Y2Ru2Ge2C [C2/m] | r2SCAN | interband ε2 (0.5 eV) 32 | interband ε2 (0.75 eV) 34 | interband ε2 (1 eV) 28 | interband ε2 (1.25 eV) 23 | interband ε2 (1.5 eV) 17 | interband ε2 (2 eV) 15
YNi4Sn [F-43m] | r2SCAN | interband ε2 (3 eV) 13 | interband ε2 (5 eV) 9.6